Simulation summary

formula	symmetry	functional	volume of the unit cell [Å³]	number of formula units Z	volume per atom [Å³]
cubic W$_{15}$Ge	Pm-3m, no. 221	r²SCAN	252.6	1	15.79